First-principles data

S3Se5W4 in Pm, #6, -0.8% equibiaxial strain in (001) by rev-vdW-DF2 -> directional harmonic mean hole mass ⟨1/mh*⟩⁻¹ 0.864 m_e, E_strained − E_unstrained 2.075 meV atom⁻¹, ⟨σ∥⟩ (tension positive) -2.042 GPa
CoNiSi2 in P21, #4, (001) surface, t_film = 13.3 Å by r²SCAN -> average nearest-neighbor distance 2.296 angstrom, film thickness measured between the outermost atomic centers 11.83 angstrom, minimum nearest-neighbour distance 2.260 angstrom
InSb0.125As0.875–AlSb0.625As0.375 heterointerface, coherently strained to (001)-oriented GaSb by HSE06 with spin–orbit coupling -> conduction band discontinuity ΔEc (positive if higher in the second layer) 1.11 eV, valence band discontinuity ΔEv (positive if higher in the first layer) 0.0771 eV, computed energy gap of the first layer 0.135 eV, computed energy gap of the second layer 1.33 eV
Ir2MgO6Pd in Cmmm, #65 by r²SCAN -> magnetic moment 0.17 μ_B/atom
AsOsSe in P21/c, #14 by PET-MAD-S 1.6 (machine-learned potential) -> lowest ω_opt(Γ) (< 0 if imaginary) 107.3 cm-1
BaNiO6Te in P312, #149 by r²SCAN+U -> peak electromechanical coupling k² of the shear thickness mode 3.0 %, max. e31,f (clamped film) 0.61 C m⁻², largest piezoelectric energy harvesting (PEH) figure of merit 3.5 GPa
Y4Ru2CuZn in R-3m by r²SCAN -> absorption cross section per unit volume of a small sphere in water from 400 to 700 nm 20 μm²/μm³, absorption cross section per unit volume of a small sphere in water from 700 to 1350 nm 7.1 μm²/μm³
CCuK5O5 in Aem2, #39 by r²SCAN shifted to the HSE06 gap -> refractive index na at 589 nm 1.67, index of refraction along b at a wavelength of 589 nm 1.68, nc(589 nm) 1.65
N10Si7Sr in Pc, #7, native N interstitial by r²SCAN with HSE06 band edges -> charge-state transition level (+2/+1) referenced to the VBM 1.19 eV, charge-state transition level (+2/+1) under the CBM 4.13 eV, charge-state transition level (+1/0) referenced to the VBM 1.60 eV, charge-state transition level (+1/0) under the CBM 3.73 eV, charge-state transition level (0/−1) referenced to the VBM 2.85 eV, charge-state transition level (0/−1) under the CBM 2.47 eV
Ag4La3Mg7 in C2/m, #12 by r²SCAN -> mean net atomic charge of La from Bader analysis 1.24 e, mean net atomic charge of Mg from Bader analysis 1.02 e, mean net atomic charge of Ag from Bader analysis -2.71 e
γ-CuI in F-43m, #216, (100) surface by r²SCAN+rVV10 (remark: may be polar) -> surface energy 1.11 J/m²
HgPoCl in C2/m by r²SCAN+rVV10 shifted to the HSE06 gap -> refractive index (589 nm, 28° from c) 2.86, n (λ = 589 nm, E at 34° to a) 3.36, index of refraction along b at a wavelength of 589 nm 3.62